Computed values

cubic CuTa (Pm-3m) | MS2 | unit cell volume 29.17 Å³ | number of atoms in the cell 2
orthorhombic Freon 12 (CCl$_{2}$F$_{2}$) (Fdd2) | r2SCAN+D3(BJ) | unit cell volume (Z = 8) 753.1 Å³ | volume per atom 18.83 Å³
Sr2Zn2In2Cd3Ga (C2) | OFR2 | unit cell volume (20 atoms) 475.7 Å³ | volume per atom 23.79 Å³
triclinic LaAuO$_{5}$Se (P-1) | r2SCAN+rVV10 | unit cell volume 255.0 Å³ | number of atoms in the cell 16 | volume per atom 15.94 Å³
Nb$_{2}$CSb MAX phase | DFT (r2SCAN) | unit cell volume (8 atoms) 127.7 Å³ | volume per atom 15.97 Å³
In2BPSb2 (I-4m2) | PET-OMAD-S (machine-learned potential) | unit cell volume (12 atoms) 304.6 Å³ | volume per atom 25.39 Å³
tetragonal Ga$_{4}$La$_{3}$Cl (I4/mcm) | DFT (PBE) | unit cell volume (32 atoms) 773.8 Å³
monoclinic Al$_{4}$Ga$_{2}$Be$_{2}$O$_{11}$ (C2/c) | DFT (PBEsol) | unit cell volume 679.4 Å³ | number of formula units Z 4
rhombohedral Pb$_{4}$HgS$_{5}$ (R-3m) | DFT (r2SCAN) | unit cell volume (hexagonal axes, Z = 3) 762.4 Å³
trirutile lithium hexafluorotitanate | PET-MAD-S 1.6+D3(BJ) (machine-learned potential) | unit cell volume (Z = 2) 186.1 Å³
tetragonal Ni$_{2}$PdHfGe$_{2}$ (P4mm) | DFT (PBEsol) | unit cell volume 86.23 Å³ | number of atoms in the cell 6
monoclinic lithium metaniobate (LiNbO$_{3}$) (C2/m) | DFT (PBEsol) | unit cell volume (Z = 4) 238.6 Å³
tetragonal pentatungsten trisilicide | DFT (r2SCAN) | unit cell volume (Z = 4) 457.0 Å³ | volume per atom 14.28 Å³
RbLiSnSe3 (P21/m, #11) | r2SCAN+rVV10 | unit cell volume 326.8 Å³ | number of atoms in the cell 12 | volume per atom 27.23 Å³
SrGa2H2 (P-3m1) | DFT (PBE) | unit cell volume (Z = 1) 80.41 Å³
trigonal Cr$_{2}$VTiC$_{4}$ (P-3m1) | DFT (r2SCAN) | unit cell volume (Z = 1) 70.96 Å³
trigonal Al$_{2}$MoTi$_{3}$ (P-3m1) | DFT (r2SCAN) | unit cell volume (6 atoms) 95.64 Å³ | volume per atom 15.94 Å³
Pb3P4O13 (P-1) | hybrid DFT (HSE06) | unit cell volume (40 atoms) 569.2 Å³
orthorhombic Ag$_{5}$Cl$_{3}$I$_{2}$ (Immm) | PET-OMAD-S (machine-learned potential) | unit cell volume 457.9 Å³ | number of formula units Z 2
rhombohedral ordered AlP$_{0.2}$As$_{0.4}$Sb$_{0.4}$ (R3m) | DFT (PBEsol) | unit cell volume (hexagonal axes, 30 atoms) 742.3 Å³
MnAl3Ge (R-3m) | DFT (r2SCAN) | unit cell volume (hexagonal axes, 15 atoms) 264.9 Å³
tetragonal GeSiS$_{4}$ (I-4) | r2SCAN+rVV10 | unit cell volume 270.1 Å³ | number of formula units Z 2 | volume per atom 22.51 Å³
rhombohedral magnesium thioaluminate (MgAl$_{2}$S$_{4}$) (R-3m) | MACE-MPA-0+D3(BJ) (machine-learned potential) | unit cell volume (hexagonal axes) 427.1 Å³ | number of formula units Z 3
cubic Sn$_{4}$Pd$_{5}$Ag$_{3}$Zr$_{4}$ (P-43m) | PET-OMat-S (machine-learned potential) | unit cell volume (16 atoms) 301.4 Å³ | volume per atom 18.84 Å³